* La2Co3Ru [C2/m], j: 0.2, double counting: fixed, bands: r2scan, kelvin: 600: r2SCAN+DMFT at 600 K with J = 0.2 eV and a fixed double counting magnetic ions' share of the states at the poorer edge of the gap by DMFT, taken as 0 if there is no gap or a wide band sets it 0.00 %
* non-crystalline 78.8SiO2–17.6Al2O3–3.6Ta2O5 (mol%): HSE06 (remark: a learned potential made the glass) computed gap with tail states 5.552 eV